Computed values

Compound; Symmetry; Method; Result
hexagonal hafnium ruthenium germanide HfRuGe; P-6m2, #187; PET-OMAD-S (machine-learned potential); "cell volume V (3 atoms) 48.51 Å³; volume per atom 16.17 Å³"
rhombohedral rubidium iridium niobium oxide Rb2IrNb3O12; R-3m, #166; r²SCAN; cell volume V (hexagonal axes, Z = 3) 843.5 Å³
normal spinel zinc orthostannate; -; rigid-ion Morse (force field); "cell volume V 629.4 Å³; number of atoms in the cell 56"
monoclinic scandium gallium gold oxide ScGaAu2O6; P2/m, #10; GGA-PBEsol; cell volume V (Z = 1) 121.1 Å³
Cu4Hg8Ga3RhS16; I-4; r²SCAN; "cell volume V 1405 Å³; number of formula units Z 2"
quaternary Heusler MnCoNiSn; F-43m; rVV10; cell volume V (Z = 4) 223.5 Å³
tetragonal AlGa2PAs2; I-4m2, #119; HSEsol; "cell volume V (Z = 2) 258.7 Å³; volume per atom 21.56 Å³"
tetragonal zirconium palladium zinc hydride ZrPd3Zn2H; P4/mmm, #123; r²SCAN; "cell volume V 94.01 Å³; number of formula units Z 1"
alpha-bismuth selenide; -; LDA; "cell volume V (hexagonal axes) 408.7 Å³; number of atoms in the cell 15"
rhombohedral Sn3CdSSe3; R3m, #160; SevenNet-l3i5 (machine-learned potential); cell volume V (hexagonal axes, Z = 3) 634.5 Å³
TeO3; P6322; r2SCAN+rVV10; "cell volume V 86.72 Å³; number of formula units Z 2"
tetragonal barium silver indium oxide Ba2AgInO4; P4/mmm, #123; r²SCAN; "cell volume V 148.7 Å³; number of formula units Z 1"
AuCd-type MoIr; -; HSEsol+SOC; cell volume V (Z = 2) 57.01 Å³
In2Ga2SbAs3; Pm; PET-MAD-S 1.6 (machine-learned potential); "cell volume V 434.5 Å³; number of formula units Z 2; volume per atom 27.16 Å³"
tetragonal tantalum cobalt boride TaCo2B2; I4/mmm, #139; HSE; "cell volume V (10 atoms) 93.91 Å³; volume per atom 9.391 Å³"
orthorhombic Ag2HgGeO4; Aem2, #39; GGA-PBEsol; "cell volume V 478.3 Å³; number of atoms in the cell 32; volume per atom 14.95 Å³"